Compound; Space group; Method; Conventional cell volume [Å³]; Number of atoms in the cell; Volume per atom [Å³]
PbSrHfS₄; No. 65; PBEsol; 699.4; 28; 24.98